Calculated properties

When O4SrY2 (Cmcm, #63) is calculated with r²SCAN, the Fröhlich α (electrons) is 2.70, the E_b (electron polaron) is 177 meV, the electron polaron effective mass is 1.3 m_0, the dimensionless Fröhlich hole–phonon coupling constant is 5.95 and the average ħω_LO is 64 meV.
When Bi4MgO8 (P-1, #2) is calculated with r²SCAN, the Fröhlich α (electrons) is 2.12, the E_b (electron polaron) is 102 meV, the electron polaron effective mass is 1.2 m_0, the dimensionless Fröhlich hole–phonon coupling constant is 2.75, the E_b (hole polaron) is 134 meV and the hole-polaron mass m_pol is 2.5 m_0.
We ran r2SCAN+rVV10 and r2SCAN on C7H5NdO7S (P-1) and found that its Fröhlich α (electrons) is 9.46, its dimensionless Fröhlich hole–phonon coupling constant is 7.75 and its average ħω_LO is 45 meV.
When Al2K2O7Sb2 (P-3m1, #164) is calculated with r²SCAN, the Fröhlich α (electrons) is 2.99, the E_b (electron polaron) is 136 meV, the electron polaron effective mass is 1.3 m_0, the dimensionless Fröhlich hole–phonon coupling constant is 7.58 and the average ħω_LO is 44 meV.